According to DFT (r2SCAN), Mn4Fe2Sb3 (P-4m2) has a number of electrons in occupied 5p states per Sb atom of 4.1 and an occupied Sb 5p band center relative to the Fermi level of -3.92 eV.